DFT (LDA) run on Na₂LaBiS₄ (P2/m, monoclinic) finished: cell volume V = 187.8 Å³, number of atoms in the cell = 8